DFT results

- AgC6F5 [Cmcm], F vacancy, site 8g at 0.24 0.16 0.25, in the growth that favours it most: r²SCAN+rVV10 with HSE06 band edges (remark: further charges may be stable) formation energy at the VBM for charge state +1 1.80 eV, formation energy at the VBM for charge state 0 1.89 eV, formation energy at the VBM for charge state -1 4.73 eV
- Al2MoO6 [P42/mnm], Mo on Al's site, in the growth that favours it most: r²SCAN with HSE06 band edges (remark: further charges may be stable; Its formation energy is below zero at every Fermi level, so either the crystal takes up this defect in bulk, or a competing phase that would limit it isn't listed) formation energy at the VBM for charge state +3 -5.80 eV, formation energy at the VBM for charge state +2 -4.54 eV, formation energy at the VBM for charge state +1 -2.51 eV
- BaSnSi3O9 [P-6c2], O-site F (F_O), site 12l at 0.09 0.41 0.11, in the growth that favours it most: r²SCAN with HSE06 band edges formation energy at the VBM for charge state +1 -2.12 eV, formation energy at the VBM for charge state 0 2.69 eV, formation energy at the VBM for charge state -1 7.00 eV
- scandium indium selenide ScInSe2 [R3m], Se vacancy (V_Se), site 3a at 0 0 0.6, in the growth that favours it most: r²SCAN+rVV10 with HSE06 band edges (remark: further charges may be stable) formation energy at the VBM for charge state +2 2.29 eV, formation energy at the VBM for charge state +1 2.67 eV, formation energy at the VBM for charge state 0 3.07 eV
- wurtzite-stannite Cu2CdSiS4, S-site F (F_S), site 4b at 0.22 0.84 0.87, in the growth that favours it most: r²SCAN with HSE06 band edges formation energy at the VBM for charge state +1 0.33 eV, formation energy at the VBM for charge state -1 4.09 eV
- Ca3TeO6 [P21/c], interstitial H, in the growth that favours it most: r²SCAN with HSE06 band edges formation energy at the VBM for charge state +1 -1.82 eV, formation energy at the VBM for charge state 0 2.41 eV, formation energy at the VBM for charge state -1 6.20 eV
- BaTe3 (barium tritelluride) [P-421m], Te-site As (As_Te), site 2c at 0 0.5 0.12, in the growth that favours it most: r²SCAN+rVV10 with HSE06 band edges (remark: further charges may be stable) formation energy at the VBM for charge state +1 0.21 eV, formation energy at the VBM for charge state -1 1.36 eV
- barium tetragermanate-type BaSi4O9 [P321], interstitial H atom (H_i), in the growth that favours it most: r²SCAN with HSE06 band edges formation energy at the VBM for charge state +1 -1.56 eV, formation energy at the VBM for charge state 0 3.36 eV, formation energy at the VBM for charge state -1 6.81 eV